DFT results

Co2C in Pnnm, No. 58, -2.4% [100] uniaxial strain | PBEsol+DMFT | γ: 8.991 mJ/(mol K²)
Nb2GaSb3 in P-4m2, No. 115 | PBEsol+DMFT | γ: 4.326 mJ/(mol K²)
Sc2TiO in P6_3/mmc, No. 194 | PBEsol+DMFT | γ: 9.496 mJ/(mol K²)
Ti2Ta2CoAl7 in Imm2, No. 44, biaxial ε∥ = -0.5%, (001) plane | PBEsol+DMFT | γ: 20.33 mJ/(mol K²)
MnAl2 in P4/mmm, No. 123 | PBEsol+DMFT | γ: 19.083 mJ/(mol K²)
Ru2CoAl3 in P4/mmm, No. 123, (101) face, 5.6 Å thick | PBEsol+DMFT | γ: 24.570 mJ/(mol K²)
Ni2AgAuSe8 in C2/m | PBEsol+DMFT | γ: 16.84 mJ/(mol K²)
Ni5PbSi in P4/mmm, No. 123, keeping the Ni5GeSi lattice | PBEsol+DMFT | γ: 3.787 mJ/(mol K²)
Pd2RhAl in P4/mmm | PBEsol+DMFT | γ: 10.612 mJ/(mol K²)
Pt3Ni7 in C2/m, No. 12 | PBEsol+DMFT | γ: 111.6 mJ/(mol K²)
Ti2NbPt3 in Imma, No. 74, (001) face, 11.8 Å thick | PBEsol+DMFT | γ: 17.790 mJ/(mol K²)
TiTaCo in Fmmm, No. 69, biaxial ε∥ = +4.5%, (010) plane | PBEsol+DMFT | γ: 10.938 mJ/(mol K²)
Hf4TiW in Amm2, No. 38 | PBEsol+DMFT | γ: 17.460 mJ/(mol K²)
Hf2MoCo6Al3 in P4/mmm, No. 123, (001)-plane biaxial strain: +3.6%, cell clamped out of plane | PBEsol+DMFT | γ: 66.05 mJ/(mol K²)
ScHfIrRh in F-43m, No. 216 | PBEsol+DMFT | γ: 5.968 mJ/(mol K²)
Ba2CoZnSe6 in Fm-3m, No. 225 | PBEsol+DMFT | γ: 46.31 mJ/(mol K²)
Ti6N2O in P-31m, No. 162, (10-10) face, 8.9 Å thick | PBEsol+DMFT | γ: 19.107 mJ/(mol K²)
SrPtNi in Imma, No. 74 | PBEsol+DMFT | γ: 10.137 mJ/(mol K²)
Ti4CrAlC2 in P-6m2, No. 187, (11-20) face, 4.5 Å thick | PBEsol+DMFT | γ: 23.904 mJ/(mol K²)
V2InO6 in C2/m, No. 12, biaxial ε∥ = +1.5%, (001) plane | PBEsol+DMFT | γ: 20.322 mJ/(mol K²)
Zr2PdSi2 in C2/m, No. 12 | PBEsol+DMFT | γ: 5.360 mJ/(mol K²)
Fe2Ga2Si in C2/m, No. 12 | PBEsol+DMFT (remark: doubtful: the result may owe much to the strain of another method's geometry) | γ: 14.180 mJ/(mol K²)
RuTlOCl4 in C2/m, No. 12 | PBEsol+DMFT | γ: 4.676 mJ/(mol K²)
CaY2TiP4 in P2/m | PBEsol+DMFT | γ: 3.168 mJ/(mol K²)
TiNb2C in P6_3/mmc, No. 194, (10-10) face, 5.3 Å thick | PBEsol+DMFT | γ: 9.716 mJ/(mol K²)
PtNi2Sn4 in R-3m | PBEsol+DMFT | γ: 6.160 mJ/(mol K²)
Ta2NbIn in P4/mmm, No. 123, keeping the Zr2NbIn lattice | PBEsol+DMFT | γ: 5.732 mJ/(mol K²)
ZrNbCN in Pmma | PBEsol+DMFT | γ: 1.916 mJ/(mol K²)
Zr3V3C5N in P4/mmm | PBEsol+DMFT | γ: 40.00 mJ/(mol K²)
four-layer hexagonal BaRuO3 | PBEsol+DMFT | γ: 17.975 mJ/(mol K²)
1T-CoSe2, two-dimensional crystal, 2-layer-thick film | PBEsol+DMFT | γ: 5.346 mJ/(mol K²)
Ti2FeCo2 in Immm, No. 71, +2% [001] uniaxial strain | PBEsol+DMFT | γ: 38.635 mJ/(mol K²)